formula; symmetry; case; experimental value; method; result
tetragonal AlBa2Mg3Sn4; #115; -; -; r2SCAN meta-GGA; "real part of the dielectric function at 633 nm 9.7; imaginary relative permittivity (2nk) at 633 nm 18"
YAu5; F-43m; -; -; r2SCAN meta-GGA; "NN Au–Au separation 2.74 angstrom; Y–Au nearest-neighbor distance 3.22 angstrom"
SnTe; P63/mmc; -; SnTe (rock salt): band gap 0.18 eV (300 K, direct); HSE06 hybrid DFT; calculated electronic band gap 0.00 eV
orthorhombic AuBa2HfSe5; #36; -; -; r2SCAN+rVV10; "modulus of rigidity (G) 18.5 GPa; Young's modulus E 48.6 GPa; Poisson's ratio 0.31; density 6.90 g/cm^3; bulk modulus −V(∂P/∂V) 40.4 GPa; universal anisotropy factor AU 2.2"
orthorhombic O2Rb2Sn; #19; n-type conduction; -; HSE06 with spin–orbit coupling; "Seebeck coefficient at 600 K and a carrier concentration of 1e+18 cm⁻³ -686 μV/K; Seebeck coefficient at 600 K and a carrier concentration of 1e+19 cm⁻³ -488 μV/K; Seebeck coefficient at 600 K and a carrier concentration of 1e+20 cm⁻³ -294 μV/K; Seebeck coefficient at 600 K and a carrier concentration of 1e+21 cm⁻³ -113 μV/K"
orthorhombic O16SbSn7(100) surface; #71; -; -; r2SCAN meta-GGA; surface IP 7.03 eV
tetragonal BiIn2Mg2; #127; -; -; r2SCAN+rVV10; "number of electrons in occupied 6p states per Bi atom 3.4; barycentre of the filled part of the Bi 6p band referenced to the Fermi energy -2.71 eV"
cubic Mn2NbSi; #225; -; -; r2SCAN meta-GGA; "Mn–Nb nearest-neighbor distance 2.63 angstrom; Mn–Si nearest-neighbor distance 2.63 angstrom"
orthorhombic CaLa3Mg4; #47; -; -; r2SCAN meta-GGA; "number of electrons in occupied 5d states per La atom 2.8; barycentre of the filled part of the La 5d band referenced to the Fermi energy -1.09 eV; number of electrons in occupied 4f states per La atom 0.1; barycentre of the filled part of the La 4f band referenced to the Fermi energy -0.61 eV"
trigonal MoSSe; #164; substitutional fluorine on the selenium site (FSe), in the growth environment that most promotes this defect; -; r2SCAN+rVV10 with HSE06 band edges; ΔHf (EF = E_VBM + Eg/2) 1.35 eV
orthorhombic In2LaY2; #63; -; -; r2SCAN meta-GGA; number of electrons outside the atoms per formula unit 0.14
ZnSiP0.219As1.781; #122; disordered solid solution; -; HSE06 hybrid DFT; "calculated Eg (with SOC) 1.71 eV; calculated band-gap bowing 0.30 eV"
tetragonal NbPdPtRh; #99; lattice fixed to that of CrRhPtPd; -; r2SCAN meta-GGA; N(E) within ~0.4 eV of EF 0.756 states/eV per atom
Rb6SeBr2Cl2; C2/m; -; -; r2SCAN+rVV10; "electron effective mass at 5° from the a axis 0.51 m_e; electron effective mass at 5° from the normal to the ab plane 0.52 m_e; electron effective mass along b 0.56 m_e"
orthorhombic MnO6Y3; #36; calculated at 300 K; -; r2SCAN+U; "median mean free path of heat carriers 35 nm; median group speed of heat-conducting phonon modes 3.3 km s⁻¹; median phonon scattering time for heat-carrying modes 9.9 ps"
rhombohedral BInNb2; #166; -; -; r2SCAN meta-GGA; "ε″ (interband, 3 eV) 22; ε″ (interband, 5 eV) 11"